DFT results

Mg3SrSiN4 [I41/a, No. 88] by r²SCAN => maximum polar-mode LO frequency ω_LO 861 1/cm
Ag3AsSe4 [Pmn21, No. 31] by r2SCAN and r2SCAN+rVV10 => maximum polar-mode LO frequency ω_LO 282 1/cm